Calculated properties

DFT-r2SCAN predicts that the XPS Ti 2p signal of tetragonal Ti2CN (No. 123) (reference: titanium, in space group 194) has an EB referred to the Fermi level of 454.67 eV, a core-level shift of 0.87 eV, an initial-state BE shift of 0.71 eV and a relaxation contribution to the binding energy shift of 0.15 eV.